Simulation summary

| compound | symmetry | case | theory | result | measured |
|---|---|---|---|---|---|
| Ga₄AgPt₃La₂ | No. 115 | - | r2SCAN meta-GGA | energy above hull 18 meV/atom; cohesive energy 4.85 eV/atom; states at Fermi level 0.59 per eV per atom; unenhanced Sommerfeld coefficient 13.9 mJ/(mol K²); density 10.44 g/cm³; formation energy with spin-orbit coupling -0.924 eV/atom | - |
| Ag₅PdBa₆ | No. 65 | - | r2SCAN meta-GGA | energy above hull 42 meV/atom; cohesive energy 2.83 eV/atom; states at Fermi level 0.82 per eV per atom; unenhanced Sommerfeld coefficient 23.3 mJ/(mol K²); density 6.18 g/cm³ | - |
| NbWCd₂N₄ | No. 187 | at 10 GPa | PBEsol+DMFT | electronic heat capacity coefficient γ 10.320 mJ/(mol K²) | - |
| Ba₃GeS₅ | No. 62 | - | r2SCAN+rVV10 | isochoric heat capacity (50 K) 81.9 J/(mol K); isochoric heat capacity (100 K) 146.7 J/(mol K); isochoric heat capacity (200 K) 193.5 J/(mol K); isochoric heat capacity (298 K) 208.8 J/(mol K); isochoric heat capacity (600 K) 220.5 J/(mol K); isochoric heat capacity (1000 K) 223.2 J/(mol K) | - |
| Zn₁₀AgPt₆ | No. 162 | - | r2SCAN meta-GGA | energy above hull 81 meV/atom; cohesive energy 3.47 eV/atom; states at Fermi level 0.32 per eV per atom; unenhanced Sommerfeld coefficient 12.9 mJ/(mol K²); density 12.73 g/cm³; formation energy with spin-orbit coupling -0.406 eV/atom | - |
| CrSnAsO6 | P42nm | - | r2SCAN+U | isochoric heat capacity (50 K) 11.7 J/(mol K); isochoric heat capacity (100 K) 47.7 J/(mol K); isochoric heat capacity (200 K) 115.2 J/(mol K); isochoric heat capacity (298 K) 156.6 J/(mol K); isochoric heat capacity (600 K) 202.5 J/(mol K); isochoric heat capacity (1000 K) 216.0 J/(mol K) | - |
| Ti₈Fe₄GdSr₂NaO₂₄ | No. 25 | - | a learned potential, harmonic, at constant volume, without any electrons' part, on a structure that the potential relaxed and DFT didn't | harmonic heat capacity at 298 K by a learned potential 772 J/(mol K) | - |
| ErFeB4 | Pbam | - | r2SCAN meta-GGA | energy above hull 0.0 meV/atom; states at Fermi level 0.19 per eV per atom; unenhanced Sommerfeld coefficient 2.70 mJ/(mol K²); density 7.88 g/cm³; net moment without 4f moments 0.00 μB per formula unit | - |
| Nb₆Ta₂Zr | No. 12 | - | r2SCAN meta-GGA | energy above hull 40 meV/atom; cohesive energy 6.65 eV/atom; states at Fermi level 1.36 per eV per atom; unenhanced Sommerfeld coefficient 28.71 mJ/(mol K²); density 10.07 g/cm³; formation energy with spin-orbit coupling 0.035 eV/atom | - |
| PtRb₂S₂ | No. 71 | - | r2SCAN+rVV10 | vibrational entropy (50 K) 31.0 J/(mol K); vibrational entropy (100 K) 78.0 J/(mol K); vibrational entropy (200 K) 145.5 J/(mol K); vibrational entropy (298 K) 191.0 J/(mol K); vibrational entropy (600 K) 275.0 J/(mol K); vibrational entropy (1000 K) 338.0 J/(mol K) | - |
| Nb14MoPd | P4/mmm | - | r2SCAN meta-GGA | energy above hull 3 meV/atom; cohesive energy 6.31 eV/atom; states at Fermi level 0.91 per eV per atom; unenhanced Sommerfeld coefficient 34.2 mJ/(mol K²); density 8.87 g/cm³ | - |
| Be₁₂Cr | No. 139 | - | r2SCAN meta-GGA | energy above hull 7 meV/atom; cohesive energy 3.83 eV/atom; states at Fermi level 0.19 per eV per atom; unenhanced Sommerfeld coefficient 5.7 mJ/(mol K²); density 2.47 g/cm³ | Sommerfeld coefficient = 1.79 mJ/(mol K²), density = 2.437 g/cm³ (X-ray density) |
| Rb2U2VSe6 | C2/m | - | r2SCAN+rVV10 | energy above hull 20 meV/atom; cohesive energy 4.63 eV/atom; states at Fermi level 0.19 per eV per atom; unenhanced Sommerfeld coefficient 5.0 mJ/(mol K²); density 5.70 g/cm³; formation energy with spin-orbit coupling -1.471 eV/atom | - |
| AlPtPdY | No. 187 | - | r2SCAN meta-GGA | energy above hull 19 meV/atom; cohesive energy 5.50 eV/atom; states at Fermi level 0.51 per eV per atom; unenhanced Sommerfeld coefficient 4.76 mJ/(mol K²); density 9.27 g/cm³; formation energy with spin-orbit coupling -1.114 eV/atom | - |
| Ti₅P₃ | No. 193 | - | r2SCAN meta-GGA | isochoric heat capacity (50 K) 20.0 J/(mol K); isochoric heat capacity (100 K) 77.6 J/(mol K); isochoric heat capacity (200 K) 148.0 J/(mol K); isochoric heat capacity (298 K) 172.8 J/(mol K); isochoric heat capacity (600 K) 192.8 J/(mol K); isochoric heat capacity (1000 K) 196.8 J/(mol K) | - |
| BaSr2RuSb2O6 | P3m1 | - | PBEsol+DMFT | electronic heat capacity coefficient γ 7.88 mJ/(mol K²) | - |
| Zn₃Ag₂Ni | No. 123 | - | PBEsol+DMFT | electronic heat capacity coefficient γ 5.742 mJ/(mol K²) | - |
| CoYLa₂Ca | No. 123 | - | r2SCAN meta-GGA | energy above hull 73 meV/atom; cohesive energy 3.73 eV/atom; states at Fermi level 1.24 per eV per atom; unenhanced Sommerfeld coefficient 14.65 mJ/(mol K²); density 4.68 g/cm³ | - |
| YCaSe₂F | No. 129 | - | r2SCAN meta-GGA | isochoric heat capacity (50 K) 38.0 J/(mol K); isochoric heat capacity (100 K) 79.5 J/(mol K); isochoric heat capacity (200 K) 109.0 J/(mol K); isochoric heat capacity (298 K) 117.0 J/(mol K); isochoric heat capacity (600 K) 122.5 J/(mol K); isochoric heat capacity (1000 K) 124.0 J/(mol K) | - |
| Pt₅W | No. 189 | - | r2SCAN meta-GGA | energy above hull 73 meV/atom; cohesive energy 6.24 eV/atom; states at Fermi level 1.03 per eV per atom; unenhanced Sommerfeld coefficient 14.58 mJ/(mol K²); density 21.02 g/cm³; formation energy with spin-orbit coupling -0.157 eV/atom | - |
| Eu2RhCuIn4 | Amm2 | - | r2SCAN meta-GGA | energy above hull 31 meV/atom; cohesive energy 3.45 eV/atom; states at Fermi level 0.66 per eV per atom; unenhanced Sommerfeld coefficient 12.48 mJ/(mol K²); density 8.41 g/cm³ | - |
| Ga₃Zn₂ | No. 12 | - | r2SCAN meta-GGA | energy above hull 112 meV/atom; cohesive energy 2.18 eV/atom; states at Fermi level 0.33 per eV per atom; unenhanced Sommerfeld coefficient 3.85 mJ/(mol K²); density 6.86 g/cm³ | - |
| Ca4Ir7As6 | Im-3m | - | r2SCAN meta-GGA | energy above hull 8 meV/atom; cohesive energy 5.18 eV/atom; states at Fermi level 0.45 per eV per atom; unenhanced Sommerfeld coefficient 18.2 mJ/(mol K²); density 11.19 g/cm³; formation energy with spin-orbit coupling -0.721 eV/atom | - |
| MoBa₂O₅ | No. 33 | - | r2SCAN meta-GGA | static bulk modulus 62 GPa; bulk modulus at 0 K 60 GPa; bulk modulus at 300 K 53 GPa; heat capacity at constant pressure at 300 K 164.0 J/(mol K); specific heat at 300 K 0.365 J/(g K) | - |